Simulation summary

formula & space group & theory & result \\
\hline
intermetallic NbAu$_{4}$ & No. 12 & DFT-r2SCAN & volume of the unit cell (10 atoms) 174.0 Å³ \\
Mg2CdO3 & C2/m & DFT-PBEsol & cell volume 255.9 Å³; number of formula units Z 4 \\
high-temperature BaGeO$_{3}$ & - & DFT-PBEsol & volume of the conventional unit cell 334.2 Å³; number of atoms in the cell 20 \\
spinel CoRh$_{2}$O$_{4}$ & - & r2SCAN+U & cell volume V 620.5 Å³; number of formula units Z 8; volume per atom 11.08 Å³ \\
Kr & No. 229 & HSE06+D3 & unit cell volume (2 atoms) 112.9 Å³ \\
Br5 I1 Na3 Y1 & No. 43 & r2SCAN+rVV10 & unit cell volume 2538 Å³; number of atoms in the cell 80; volume per atom 31.72 Å³ \\
tin arsenide Sn$_{3}$As$_{4}$ & No. 176 & DFT-PBE & unit cell volume 471.1 Å³; number of atoms in the cell 14 \\
yttrium rhodium phosphide YRh$_{2}$P$_{2}$ & No. 139 & DFT-r2SCAN & cell volume 154.3 Å³; number of atoms in the cell 10 \\
Ag1 Na1 P2 S6 & No. 22 & DFT-HSE06 & unit-cell volume (Z = 4) 1207 Å³; volume per atom 30.18 Å³ \\
C5 Pb1 Si4 & No. 160 & PBE+D3 & volume of the unit cell (hexagonal axes) 352.9 Å³; number of formula units Z 3; volume per atom 11.76 Å³ \\
As1 Bi1 Ga1 In1 & No. 25 & PET-OMat-S (machine-learned potential) & cell volume 126.3 Å³; number of formula units Z 1 \\
MgZrS2 & P63/mmc & DFT-PBEsol & unit-cell volume 138.1 Å³; number of atoms in the cell 8; volume per atom 17.26 Å³ \\
intermetallic Mg$_{2}$AuSn & No. 123 & DFT-r2SCAN & unit cell volume 82.48 Å³; number of atoms in the cell 4 \\
intermetallic Mg$_{3}$Lu & No. 225 & DFT-r2SCAN & cell volume 377.9 Å³; number of formula units Z 4 \\
Ag1 Cd1 O4 P1 & No. 63 & DFT (LDA) & unit cell volume 335.9 Å³; number of formula units Z 4 \\
intermetallic AuCuSn$_{2}$ & No. 164 & DFT-PBEsol & unit cell volume 81.20 Å³; number of formula units Z 1 \\